With r2SCAN+rVV10, we obtain for monoclinic Br1 I1 Pt1 Te1 (space group P21/m) a m_dh* of 0.61 m_0, an effective DOS N_v (T = 300 K) of 1.2e+19 cm⁻³ and a ΔE(VB1–VB2) of 0.49 eV.
With r2SCAN meta-GGA, we obtain for hexagonal Mn6 Sn6 Tm1 (space group P6/mmm) (remark: 4f levels left out) a DOS at E_F with SOC of 0.52 per eV per atom.
With r2SCAN+SOC, we obtain for p-type carriers in orthorhombic Bi2 Mo1 O6 (space group Pca21) a (S²σ/τ)_max at room temperature of 5.4 ×10¹⁰ W/(m K² s), a (S²σ/τ)_max at T = 600 K of 11 ×10¹⁰ W/(m K² s) and a (S²σ/τ)_max at T = 900 K of 13 ×10¹⁰ W/(m K² s).
Calculations on tetragonal Au3 Cu4 Pt1 (space group I4/mmm) with r2SCAN meta-GGA yield a mean Bader atomic volume of platinum of 17.8 Å3, a mean Bader atomic volume of copper of 10.7 Å3 and a mean Bader atomic volume of gold of 17.7 Å3.